Computed values

LaB$_{6}$/InAlP$_{2}$(001)
functional: r2SCAN
interface energy: 0.81 J m-2

VPd$_{2}$Au (P4/mmm)
functional: rev-vdW-DF2
minimum optical phonon frequency ω$_{min}$ at the Γ point (imaginary modes negative): 77.38 cm⁻¹

La$_{2}$Rh$_{2}$Ir$_{5}$ (R$\bar{3}$m)
functional: r2SCAN
volume-normalised absorption cross-section of a small spherical particle in water over 400–700 nm: 11 μm²/μm³
volume-normalised absorption cross-section of a small spherical particle in water over 700–1350 nm: 3.3 μm²/μm³

Al$_{x}$Ga$_{1-x}$As (x = 0.125)/AlP$_{1-x}$Sb$_{x}$ (x = 0.25) heterostructure, pseudomorphic on GaAs(001)
functional: HSE06 with spin–orbit coupling
electron barrier from Al$_{0.125}$Ga$_{0.875}$As into AlP$_{0.75}$Sb$_{0.25}$: -0.224 eV
hole barrier from Al$_{0.125}$Ga$_{0.875}$As into AlP$_{0.75}$Sb$_{0.25}$: 0.289 eV
theoretical band gap of Al$_{0.125}$Ga$_{0.875}$As: 1.44 eV
theoretical band gap of AlP$_{0.75}$Sb$_{0.25}$: 1.50 eV

Mg5Rh6Ge (Immm)
functional: phonons alone in r²SCAN, at 300 K
r2SCAN electron mean free path at 300 K, including any spin-orbit correction: 19.1 nm
intrinsic (phonon-limited) resistivity ρ at 300 K: 6.43 μΩ cm

(110)-oriented ScZrRuCo surface (F$\bar{4}$3m), 6.7 Å thick film
functional: PET-OMat-S (machine-learned potential)
surface energy γ: 1.78 J m-2

8H-BaMnO$_{3}$ (P6$_{3}$/mmc)
functional: r²SCAN+U
compression modulus: 113 GPa

RbScGeBr6 (P312)
functional: r2SCAN
minimum optical phonon frequency ω$_{min}$ at the Γ point (imaginary modes negative): 20.59 cm⁻¹
average ε$_{∞}$: 3.477
zero-frequency electronic refractive index (directional average): 1.865
extraordinary minus ordinary refractive index: -0.280

Bi$_{2}$OS$_{2}$(001) grown on AlSb(100)
functional: r²SCAN+rVV10
work of separation (WoS): 0.50 J m-2
smallest cross-interface atomic separation: 2.38 Å

Hf$_{3}$Ru$_{4}$Sb (R$\bar{3}$m)
functional: r2SCAN
minimum Hf–Ru interatomic distance: 2.75 Å
minimum Ru–Sb interatomic distance: 2.81 Å

Ni$_{4}$Rh$_{2}$Zn (C2/m)
functional: r2SCAN
net magnetic moment μ: 0.63 μ_B/atom

GdNiBC (P4/nmm)
functional: r2SCAN
E$_{form}$: -0.54 eV atom⁻¹